r²SCAN+rVV10 predicts that CsPbI2F (space group P4/mmm) has a formation energy from the elements of -1.7 eV atom⁻¹.
r2SCAN meta-GGA predicts that MgZnS$_{2}$ (space group Pmn2$_{1}$, No. 31) has a shear modulus of elasticity of 26.4 GPa, an elastic modulus (E) of 70.0 GPa, a Poisson's ratio ν of 0.33, a volumetric mass density of 3.03 g/cm^3, a bulk modulus (K) of 68.0 GPa and a universal anisotropy index A^U of 0.10.
r2SCAN meta-GGA gives SrPdAsO6 (space group P312) a F$_{vib}$ including zero-point energy at 50 K of 69 meV/atom, a F$_{vib}$ including zero-point energy at 100 K of 67 meV/atom, a F$_{vib}$ including zero-point energy at 200 K of 58 meV/atom, a F$_{vib}$ including zero-point energy at 298 K of 42 meV/atom, a F$_{vib}$ including zero-point energy at 600 K of -43 meV/atom and a F$_{vib}$ including zero-point energy at 1000 K of -211 meV/atom.
r²SCAN+rVV10 gives RbPuSn$_{2}$Br$_{8}$ (space group P$\bar{1}$, No. 2) a magnitude of the Pu spin magnetic moment with spin-orbit coupling of 4.62 μB and a total spin mag. moment incl. SO coupling of 4.86 μB per formula unit.
r²SCAN+U gives Rb2CeCu3F12 (space group R-3m) a formation energy from the elements of -2.7 eV atom⁻¹.
vdW-DF3-opt1 gives atokite (Pd$_{3}$Sn) (+3% biaxial strain parallel to (110), zero out-of-plane strain) a frequency of the lowest Γ-point optical mode (negative values denote imaginary frequencies) of 89.68 cm^-1.
r2SCAN meta-GGA gives ScAgZn$_{4}$ (space group F$\bar{4}$3m, No. 216) a free-carrier plasma energy without interband screening of 4.90 eV, a lowest plasmon energy of 11.62 eV, a localised surface plasmon Q factor (−ε$_{1}$/ε$_{2}$) for 633 nm light of 0.86, an absorptance averaged over the solar spectrum in the opaque limit of 37 %, a VLT (10 nm film) of 35 % and an average interband contribution to Im(ε) in the 800–2500 nm range of 33.
r2SCAN meta-GGA predicts that Pt$_{2}$Rh$_{3}$Au$_{4}$ (space group Fmm2, No. 42) has a degree of spin polarisation around E$_{F}$ of -35.57 %, a highest Gamma-point phonon wavenumber of the calculated cell of 182.3 cm^-1, a highest spin magnetic moment among all atomic sites of 0.969 μB and an enthalpy of mixing ΔH$_{mix}$ from the I4/mmm end members Pt$_{5}$Au$_{4}$ and Rh$_{5}$Au$_{4}$ of -12.42 meV/atom.